Calculated properties

## Nb-Pd-Cu compound NbPd5Cu2 (No. 139)
r²SCAN results
interband ε2 (0.5 eV): 45
interband ε2 (0.75 eV): 23
interband ε2 (1 eV): 38
interband ε2 (1.25 eV): 59
interband ε2 (1.5 eV): 53
interband ε2 (2 eV): 29

## Na2TcBr6 (sodium technetium bromide) (No. 14)
r2SCAN+rVV10 results
Neel temperature: 6.3 K
mean field temperature: 18 K
Curie Weiss temperature: -52 K

## YZr2N3 (yttrium zirconium nitride) (No. 139)
anisotropic Eliashberg theory in PBEsol results
superconducting temperature by anisotropic Eliashberg theory: 5.1 K

## Sc6NbO12 (R-3), (14-50) surface, ending in O over Sc6NbO10
r²SCAN results
surface energy: 1.17 J/m²

## chalcopyrite MgSiN2, temp. 600 K
r²SCAN results
lattice thermal conductivity within one 100 nm grain (a): 18 W/(m K)
lattice thermal conductivity within one 100 nm grain (b): 18 W/(m K)
lattice thermal conductivity within one 100 nm grain (c): 16 W/(m K)

## Y-Sc-Mg compound YSc2Mg (No. 71)
r²SCAN results
plasma frequency: 2.12 eV
rms Fermi velocity: 1.85 ×10⁵ m/s
resistivity times mean free path: 21.9 ×10⁻¹⁶ Ω m²
lowest plasma frequency: 2.04 eV
highest plasma frequency: 2.26 eV
resistivity times mean free path along best axis: 20.2 ×10⁻¹⁶ Ω m²

## CaBiF6 (calcium bismuth fluoride) (No. 147)
optPBE-vdW results
remark: doubtful: it includes the strain energy of another functional's geometry
energy relative to the R-3 order: 109.5 meV/atom

## Cu3TaTe4(100)/ScF3(110) interface, fit 2
r2SCAN+rVV10 results
work of separation: 0.331 J/m²
shortest distance across: 1.93 Å
interface dipole: -1.67 eV

## LaY2Pt (Pnma)
r²SCAN results
states at the Fermi level per eV per atom of its element (La 5d): 0.93
states at the Fermi level per eV per atom of its element (La 4f): 0.091
states at the Fermi level per eV per atom of its element (Y 4d): 0.76
states at the Fermi level per eV per atom of its element (Pt 5d): 0.11

## Cr4VTe8 (chromium vanadium telluride) (No. 164)
r2SCAN+rVV10 results
resistivity times mean free path along worst axis: 54.1 ×10⁻¹⁶ Ω m²
spin polarisation of current: -5 %

## Pd8TeSe2 (C2/m)
r²SCAN results
width of hyperbolic range: 0.00 eV
mean interband ε2 from 800 to 2500 nm: 40

## ZrP2O7 (Pa-3)
r²SCAN results
theoretical least direct gap: 5.38 eV

## MgTi2B6 (magnesium titanium boride) (No. 191)
r²SCAN results
shear modulus: 185 GPa
Young's modulus: 431 GPa

## Np2H2TeS (No. 164)
r²SCAN results
energy above hull: 14 meV/atom
cohesive energy: 4.47 eV/atom
density: 9.35 g/cm³
formation energy with spin-orbit coupling: -1.301 eV/atom

## LiPtPd2 (Cmmm)
PET-OMAD-S (machine-learned potential) results
shear modulus (Hill average): 68.49 GPa
Young's modulus (Hill average): 180.5 GPa
elastic constant C11: 212.5 GPa
elastic constant C12: 127.8 GPa
elastic constant C13: 144.3 GPa
elastic constant C33: 236.3 GPa

## RbYbZrF7 (rubidium ytterbium zirconium fluoride) (No. 63)
r²SCAN results
mean Bader charge (Rb): 0.93 e
mean Bader charge (Yb): 1.81 e
mean Bader charge (Zr): 2.81 e
mean Bader charge (F): -0.79 e